WMnO4 in Cmmm; PBEsol (remark: another spin order may be lower); magnetic moment 4.25 μB/formula unit
InIrSe in Pmn21; PBE; magnetic moment 0.00 μB/formula unit